Calculated properties

Q: What does DFT (r2SCAN) give for GeSiS4 (I-4)?
A: The mean energy of the longitudinal polar phonons is 43 meV.

Q: What does DFT (r2SCAN) give for gallium aluminum nitride (Ga2AlN3) (Imm2)?
A: The mean energy of the longitudinal polar phonons is 96 meV.

Q: What does DFT (r2SCAN) give for thulium silver selenide (TmAgSe2) (P212121)?
A: The mean energy of the longitudinal polar phonons is 23 meV.

Task: estimate the r²SCAN+rVV10 and r²SCAN result for MgCdTe2 (R3m).
Answer: mean energy of the longitudinal polar phonons 25 meV

Task: estimate the r²SCAN+rVV10 and r²SCAN result for In2AsP (I-42d).
Answer: mean energy of the longitudinal polar phonons 36 meV

Q: What does DFT (r2SCAN) give for alpha-AgVO3?
A: The mean energy of the longitudinal polar phonons is 45 meV.

Q: What does DFT (r2SCAN) give for Mg2HgS3 (Fdd2)?
A: The mean energy of the longitudinal polar phonons is 32 meV.

Task: estimate the r²SCAN+rVV10 and r²SCAN result for calcium lanthanum silver telluride (CaLaAgTe3) (P21/m).
Answer: mean energy of the longitudinal polar phonons 21 meV